Computed values

Ti6NiGe2 (P-62m, #189) by r2SCAN meta-GGA => mean Bader basin volume (Ti) 12.3 Å³, mean Bader basin volume (Ni) 20.8 Å³, mean Bader basin volume (Ge) 23.7 Å³
Zr9Mo4Pd (P63/mmc) by r2SCAN meta-GGA => mean Bader basin volume (Zr) 18.9 Å³, mean Bader basin volume (Mo) 23.1 Å³, mean Bader basin volume (Pd) 26.8 Å³
SrHgSiS4 (Ama2, #40) by r2SCAN+rVV10 => mean Bader basin volume (Sr) 19.2 Å³, mean Bader basin volume (Hg) 23.4 Å³, mean Bader basin volume (Si) 5.6 Å³, mean Bader basin volume (S) 29.5 Å³
Ag2Au6In (C2/m) by r2SCAN meta-GGA => mean Bader basin volume (Ag) 15.8 Å³, mean Bader basin volume (Au) 18.9 Å³, mean Bader basin volume (In) 15.8 Å³
Ba2Sr4Bi3O2 (I4/mmm) by r2SCAN+rVV10 => mean Bader basin volume (Ba) 30.7 Å³, mean Bader basin volume (Sr) 20.1 Å³, mean Bader basin volume (Bi) 58.4 Å³, mean Bader basin volume (O) 19.5 Å³
PtCu3Zn (C2/m, #12) by r2SCAN meta-GGA => mean Bader basin volume (Pt) 18.4 Å³, mean Bader basin volume (Cu) 11.3 Å³, mean Bader basin volume (Zn) 11.1 Å³
K2SeI2Br4 (I4/m, #87) by r2SCAN+rVV10 => mean Bader basin volume (K) 22.6 Å³, mean Bader basin volume (Se) 16.7 Å³, mean Bader basin volume (I) 46.2 Å³, mean Bader basin volume (Br) 36.5 Å³
CsLuMgSe3 (Cmcm, #63) by r2SCAN+rVV10 => mean Bader basin volume (Cs) 38.1 Å³, mean Bader basin volume (Lu) 14.8 Å³, mean Bader basin volume (Mg) 6.2 Å³, mean Bader basin volume (Se) 40.3 Å³
CeNi4Al (Cmmm, #65) by r2SCAN meta-GGA => mean Bader basin volume (Ce) 18.6 Å³, mean Bader basin volume (Ni) 14.7 Å³, mean Bader basin volume (Al) 7.1 Å³
Mn6Zn2CN (P4/mmm, #123) by r2SCAN meta-GGA => mean Bader basin volume (Mn) 11.9 Å³, mean Bader basin volume (Zn) 16.8 Å³, mean Bader basin volume (C) 10.4 Å³, mean Bader basin volume (N) 9.9 Å³
C9H14Cl2OTi (P2_1, #4) by r2SCAN+rVV10 => mean Bader basin volume (Ti) 8.6 Å³, mean Bader basin volume (H) 6.5 Å³, mean Bader basin volume (C) 10.1 Å³, mean Bader basin volume (O) 11.5 Å³, mean Bader basin volume (Cl) 30.6 Å³
NaCoPO4 (P2_1/c, #14) by r2SCAN+U => mean Bader basin volume (Na) 8.9 Å³, mean Bader basin volume (Co) 11.8 Å³, mean Bader basin volume (P) 2.8 Å³, mean Bader basin volume (O) 17.6 Å³
Sr2Au5Sb3 (Ibam) by r2SCAN+rVV10 => mean Bader basin volume (Sr) 19.8 Å³, mean Bader basin volume (Au) 25.6 Å³, mean Bader basin volume (Sb) 25.1 Å³
Na4Pa3UN8 (R-3m, #166) by r2SCAN meta-GGA => mean Bader basin volume (Na) 9.2 Å³, mean Bader basin volume (Pa) 17.4 Å³, mean Bader basin volume (U) 17.1 Å³, mean Bader basin volume (N) 17.6 Å³
C32H26F10N2O4 (P-1) by r2SCAN+rVV10 => mean Bader basin volume (C) 8.7 Å³, mean Bader basin volume (H) 6.1 Å³, mean Bader basin volume (O) 17.3 Å³, mean Bader basin volume (N) 12.9 Å³, mean Bader basin volume (F) 15.9 Å³
LaScAu (P4/nmm, #129) by r2SCAN meta-GGA => mean Bader basin volume (La) 27.6 Å³, mean Bader basin volume (Sc) 12.6 Å³, mean Bader basin volume (Au) 39.4 Å³